Computed values

According to QSGW with the vertex, scheelite lithium yttrium fluoride has a fundamental gap from vertex-corrected quasiparticle self-consistent GW of 14.24 eV and a minimum direct band gap from QSGW with vertex corrections of 14.24 eV. Measurements on it find a band gap of 10.5 eV and a band gap of 10.48 eV.